DFT results

C8H8Br4 (space group #14)
functional: DD-PBE0
calculated direct gap E_g,dir: 5.779 eV

amorphous Ge34As32Te34
functional: r2SCAN+rVV10
remark: a learned potential made the glass; its conductivities tend to be high
Cahill–Pohl κ_min at 300 K: 0.32 W m-1 K-1
high-temperature limit of the Cahill-Pohl minimum thermal conductivity: 0.32 W m-1 K-1
longitudinal sound velocity v_l: 2.62 km/s
shear wave speed: 1.45 km/s

SrZr0.5Hf0.5O3 (space group #140), random substitutional alloy
functional: HSE06
remark: The cell didn't keep the structure that is given, since the atoms of one kind of site moved 0.35 Å together, so its values are those of a distorted form
calculated band gap: 5.51 eV

HgZnTe2 (space group #122), hole transport
functional: HSE06 with spin–orbit coupling
absolute Seebeck coefficient S(T = 300 K) at doping level N = 1e+18 cm⁻³: 440 μV/K
absolute Seebeck coefficient S(T = 300 K) at doping level N = 1e+19 cm⁻³: 248 μV/K
absolute Seebeck coefficient S(T = 300 K) at doping level N = 1e+20 cm⁻³: 91 μV/K
absolute Seebeck coefficient S(T = 300 K) at doping level N = 1e+21 cm⁻³: 25 μV/K